{"compound": "layered antiperovskite Li7O2Br3", "method": "r2SCAN+rVV10", "volume of the unit cell (Z = 2) [Å³]": 328.6}
{"compound": "Sr-Cu-In compound SrCu2In2", "space_group": "I4/mmm", "method": "HSE06 hybrid DFT", "volume of the unit cell [Å³]": 226.7, "number of formula units Z": 2}
{"compound": "Mn-Ir compound MnIr8", "space_group": "I4/mmm", "method": "r2SCAN+rVV10", "volume of the unit cell [Å³]": 251.1, "number of atoms in the cell": 18, "volume per atom [Å³]": 13.95}
{"compound": "K2Ni3O4 (potassium nickel oxide)", "space_group": "R-3m", "method": "r2SCAN+rVV10", "volume of the unit cell (hexagonal axes) [Å³]": 386.1, "number of atoms in the cell": 27, "volume per atom [Å³]": 14.30}
{"compound": "VNi5", "space_group": "Cmmm", "method": "HISS", "volume of the unit cell (12 atoms) [Å³]": 126.2, "volume per atom [Å³]": 10.51}
{"compound": "BaNiZnF6", "space_group": "P312", "method": "HSE06 hybrid DFT", "volume of the unit cell (9 atoms) [Å³]": 139.5}
{"compound": "AlHf4C2N", "space_group": "P6_3/mmc", "method": "r2SCAN meta-GGA", "volume of the unit cell (16 atoms) [Å³]": 227.7, "volume per atom [Å³]": 14.23}
{"compound": "BiIrSe", "space_group": "P213", "method": "r2SCAN+D4", "volume of the unit cell [Å³]": 252.7, "number of atoms in the cell": 12}
{"compound": "Hf2SSeTe2", "space_group": "Cm", "method": "PBE+D3(BJ)", "volume of the unit cell [Å³]": 629.2, "number of atoms in the cell": 24}
{"compound": "ZrSiC2", "space_group": "P3m1", "method": "r2SCAN meta-GGA", "volume of the unit cell (Z = 4) [Å³]": 213.1}
{"compound": "C11b Cr2Al", "space_group": "I4/mmm", "method": "r2SCAN+rVV10", "volume of the unit cell (6 atoms) [Å³]": 73.29, "volume per atom [Å³]": 12.22}
{"compound": "In4SbAs3", "space_group": "P-43m", "method": "DFT (PBEsol)", "volume of the unit cell [Å³]": 238.4, "number of formula units Z": 1}
{"compound": "BaCaAg4S4", "space_group": "C2/m", "method": "PET-OMAD-S+D3(BJ) (machine-learned potential)", "volume of the unit cell [Å³]": 411.2, "number of formula units Z": 2, "volume per atom [Å³]": 20.56}
{"compound": "Cd2Ca2Sr2As2SbP", "space_group": "Cm", "method": "SOGGA", "volume of the unit cell [Å³]": 527.8, "number of formula units Z": 2, "volume per atom [Å³]": 26.39}
{"compound": "Dy2Ni3Si6", "space_group": "Cmmm", "method": "DFT (PBE)", "volume of the unit cell [Å³]": 352.4, "number of formula units Z": 2}
{"compound": "SnS (tin sulfide)", "space_group": "Pnma", "method": "vdW-DF-cx", "volume of the unit cell [Å³]": 189.4, "number of atoms in the cell": 8, "volume per atom [Å³]": 23.68}
{"compound": "Li-Au compound LiAu3", "space_group": "Pm-3m", "method": "DFT (PBEsol)", "volume of the unit cell (Z = 1) [Å³]": 63.16, "volume per atom [Å³]": 15.79}
{"compound": "SrAg5", "space_group": "F-43m", "method": "DFT-LDA", "volume of the unit cell [Å³]": 463.2, "number of atoms in the cell": 24}
{"compound": "Mn3GaN", "space_group": "Pm-3m", "method": "RPBE", "volume of the unit cell [Å³]": 54.85, "number of atoms in the cell": 5}
{"compound": "CsPN2", "space_group": "Fd-3m", "method": "r2SCAN meta-GGA", "volume of the unit cell [Å³]": 442.3, "number of atoms in the cell": 32, "volume per atom [Å³]": 13.82}
{"compound": "Tl3PS4", "space_group": "Pnma", "method": "revPBE+D3", "remark": "D3 may have made this false", "volume of the unit cell [Å³]": 1048, "number of atoms in the cell": 32, "volume per atom [Å³]": 32.76}
{"compound": "Hf-Sc-Ru compound HfScRu", "space_group": "Pmmm", "method": "DFT (PBEsol)", "volume of the unit cell (12 atoms) [Å³]": 218.0}
{"compound": "rock-salt MgSe", "method": "WC", "volume of the unit cell (Z = 4) [Å³]": 162.5}
{"compound": "ZrSc2As2Se", "space_group": "Immm", "method": "r2SCAN+rVV10", "volume of the unit cell (Z = 2) [Å³]": 242.8}